We ran r2SCAN meta-GGA on NiCo (Pmmn, #59) and found that its hull distance is 35 meV atom⁻¹, its atomisation energy per atom is 4.68 eV atom⁻¹, its DOS at E_F is 0.91 per eV per atom, its band-structure Sommerfeld coefficient γ_band is 4.26 mJ/(mol K²) and its mass density is 9.22 g/cc. We ran r2SCAN meta-GGA on YbRhIn4 (Pmma) and found that its hull distance is 26 meV atom⁻¹, its atomisation energy per atom is 3.37 eV atom⁻¹, its DOS at E_F is 0.40 per eV per atom, its band-structure Sommerfeld coefficient γ_band is 5.70 mJ/(mol K²), its mass density is 8.99 g/cc and its formation energy per atom including spin-orbit coupling is -0.525 eV atom⁻¹. When Ga12Zn2Ag5 (C2/m, #12) is calculated with r2SCAN meta-GGA, the hull distance is 133 meV atom⁻¹, the atomisation energy per atom is 2.59 eV atom⁻¹, the DOS at E_F is 0.28 per eV per atom, the band-structure Sommerfeld coefficient γ_band is 12.3 mJ/(mol K²) and the mass density is 7.10 g/cc. When Sn2AuPtLa (P2_1/m, #11) is calculated with r2SCAN meta-GGA, the hull distance is 0.0 meV atom⁻¹, the atomisation energy per atom is 4.78 eV atom⁻¹, the DOS at E_F is 0.34 per eV per atom, the band-structure Sommerfeld coefficient γ_band is 4.05 mJ/(mol K²), the mass density is 10.89 g/cc and the formation energy per atom including spin-orbit coupling is -0.867 eV atom⁻¹. We ran r2SCAN meta-GGA on CaLa3Co (C2/m) and found that its hull distance is 83 meV atom⁻¹, its atomisation energy per atom is 3.68 eV atom⁻¹, its DOS at E_F is 1.04 per eV per atom, its band-structure Sommerfeld coefficient γ_band is 12.20 mJ/(mol K²) and its mass density is 4.82 g/cc. When Au2Pd5La (I4/mmm, #139) is calculated with r2SCAN meta-GGA, the hull distance is 53 meV atom⁻¹, the atomisation energy per atom is 4.37 eV atom⁻¹, the DOS at E_F is 0.26 per eV per atom, the band-structure Sommerfeld coefficient γ_band is 4.80 mJ/(mol K²), the mass density is 12.7 g/cc and the formation energy per atom including spin-orbit coupling is -0.457 eV atom⁻¹. Experimentally, ThSi (Pnma) has a density of 9.03 g/cm³ and a formation enthalpy of -0.653 eV/atom (298 K). We ran r2SCAN meta-GGA on ThSi (Pnma) and found that its hull distance is 0.0 meV atom⁻¹, its atomisation energy per atom is 6.02 eV atom⁻¹, its DOS at E_F is 0.55 per eV per atom, its band-structure Sommerfeld coefficient γ_band is 2.60 mJ/(mol K²), its mass density is 8.86 g/cc and its formation energy per atom including spin-orbit coupling is -0.734 eV atom⁻¹. When AlPd2La2 (C2/c, #15) is calculated with r2SCAN meta-GGA, the hull distance is 16 meV atom⁻¹, the atomisation energy per atom is 4.76 eV atom⁻¹, the DOS at E_F is 0.64 per eV per atom, the band-structure Sommerfeld coefficient γ_band is 7.55 mJ/(mol K²) and the mass density is 7.40 g/cc. We ran r2SCAN meta-GGA on Co5Y2Si4 (Fmmm, #69) and found that its hull distance is 106 meV atom⁻¹, its atomisation energy per atom is 5.18 eV atom⁻¹, its DOS at E_F is 0.53 per eV per atom, its band-structure Sommerfeld coefficient γ_band is 13.6 mJ/(mol K²) and its mass density is 6.17 g/cc. We ran r2SCAN meta-GGA on Al2PdY3 (P4/mmm, #123) and found that its hull distance is 42 meV atom⁻¹, its atomisation energy per atom is 4.53 eV atom⁻¹, its DOS at E_F is 0.36 per eV per atom, its band-structure Sommerfeld coefficient γ_band is 5.10 mJ/(mol K²) and its mass density is 5.18 g/cc. When YNi4Ge (Cmmm) is calculated with r2SCAN meta-GGA, the hull distance is 0.0 meV atom⁻¹, the atomisation energy per atom is 4.91 eV atom⁻¹, the DOS at E_F is 0.65 per eV per atom, the band-structure Sommerfeld coefficient γ_band is 9.18 mJ/(mol K²) and the mass density is 7.99 g/cc. We ran r2SCAN meta-GGA on Al19AuLa5 (I4mm, #107) and found that its hull distance is 5 meV atom⁻¹, its atomisation energy per atom is 4.10 eV atom⁻¹, its DOS at E_F is 0.51 per eV per atom, its band-structure Sommerfeld coefficient γ_band is 29.8 mJ/(mol K²), its mass density is 4.41 g/cc and its formation energy per atom including spin-orbit coupling is -0.455 eV atom⁻¹.